DFT results

| formula | case | functional | binding energy of the two layers [J/m²] |
|---|---|---|---|
| ZrSeHI | 2D sheet, bilayer, one layer rotated by 180°, Se directly above I | rev-vdW-DF2 | 0.209 |